Simulation summary

## AsLiMoO$_{6}$ (P2$_{1}$, monoclinic)
r2SCAN results
E$_{hull}$: 19 meV/atom
E$_{coh}$: 4.87 eV per atom
D$_{calc}$: 4.01 g/cm^3
measured: AsLiMoO6 (Pna21): density = 4.43 g/cm³ (X-ray density)

## BaBiO2(NO3) (Cm)
r2SCAN results
E$_{hull}$: 0.0 meV/atom
E$_{coh}$: 4.40 eV per atom
D$_{calc}$: 5.49 g/cm^3
ΔE$_{f}$ with SOC: -1.439 eV per atom

## Ho3CuSiS7 (P63)
r2SCAN results
ω$_{max}$: 574 1/cm
maximum ω$_{LO}$(Γ): 574 1/cm
average phonon frequency: 222 1/cm
Debye temperature θ$_{D}$ from the average phonon frequency: 425 K
max. phononic bandgap width: 95 1/cm
zero-point energy: 41.2 meV/atom

## elpasolite Rb2NaAlF6 (Fm-3m)
r²SCAN shifted to the HSE06 gap results
energy at which direct absorption first reaches 10 per micrometre: 10.31 eV
direct absorption coefficient at 589 nm: 0.00 per μm
maximum theoretical PV efficiency for a 0.5-micrometer-thick absorber (direct absorption only): 0.0 %

## Al$_{2}$GaN$_{3}$ (Cm, monoclinic)
r2SCAN results
ε$_{s}$: 8.7

## Cu$_{2}$MgSnTe$_{4}$ (I-4, tetragonal), tin-on-magnesium antisite (Sn$_{Mg}$), at the allowed chemical potentials that minimize its formation energy
r²SCAN+rVV10 with HSE06 band edges results
remark: further charges may be stable
energy of defect formation with the Fermi level at the gap centre: 0.77 eV

## F$_{12}$Hg$_{4}$K$_{3}$ (Im-3, cubic)
r2SCAN results
cell volume per atom: 18.0 Å³ per atom

## Ag2Au3Ga (C2/c)
r2SCAN results
L*: 92
color coordinate a*: -4
CIELAB b*: 18
C*$_{ab}$: 18

## B$_{3}$VW (Cmcm, orthorhombic)
r2SCAN results
smallest boron–boron separation d$_{min}$: 1.72 angstrom
closest W–B contact distance: 2.28 angstrom
closest V–B contact distance: 2.31 angstrom

## CsBaPaS4 (I4mm)
r²SCAN+rVV10 results
ab-plane effective electron mass: 2.1 mₑ

## alpha-quartz GeO$_{2}$ (P3$_{1}$21, trigonal)
r2SCAN results
shear modulus: 27 GPa
Young's modulus of elasticity: 67 GPa
measured: GeO2 (amorphous): Young's modulus = 43 GPa; GeO2 (rutile structure, P42/mnm): shear modulus = 150.8 GPa (298 K, isotropic average)

## Fe$_{3}$Pd$_{2}$Rh(100) surface (Cmmm, orthorhombic), 7.5 Å thin film
PBEsol results
work function Φ: 4.71 eV